Calculated properties

Task: estimate the r2SCAN+rVV10 result for LaS(100)/α-W(100), fit 2.
Answer: work of separation 2.22 J/m², shortest distance across 2.47 Å and contact potential -2.42 eV

Q: What does r2SCAN give for Ni4NbTi5 (P4/mmm)?
A: The electrons per atom (filled shells, Ti 3d) is 2.9, the band centre from the Fermi level (filled shells, Ti 3d) is -2.07 eV, the electrons per atom (filled shells, Nb 4d) is 4.5, the band centre from the Fermi level (filled shells, Nb 4d) is -1.90 eV, the electrons per atom (filled shells, Ni 3d) is 8.8 and the band centre from the Fermi level (filled shells, Ni 3d) is -2.47 eV.

Q: What does PET-OMat-S (machine-learned potential) give for AlZnAgPd (F-43m) (using the PdAgZnIn cell parameters)?
A: The bulk modulus is 60 GPa.

Task: estimate the PBEsol result for AlBN2 (Pmn21) (remark: without LO-TO splitting).
Answer: top optical phonon 994 cm-1